First-principles data

formula	symmetry	method	film's extinction coefficient k at 633 nm	film's refractive index n at 633 nm
tetragonal magnesium cadmium zinc sulfide (MgCdZn2S4)	I-42m	r²SCAN with the gap of HSE06, with independent particles	0.00	2.28